When orthorhombic K2MgBr3F in Immm is calculated with r2SCAN+rVV10 shifted to the HSE06 gap, the direct absorption edge (α = 1 μm⁻¹) is 5.91 eV, the theoretical onset–gap separation (E_onset − E_gap) is 0.57 eV, the direct absorption edge (α = 10 μm⁻¹) is 6.57 eV, the direct contribution to the absorption coefficient at 589 nm is 0.00 per μm and the ideal solar cell efficiency for a 0.5 μm thick absorber with direct absorption only is 0.0 %.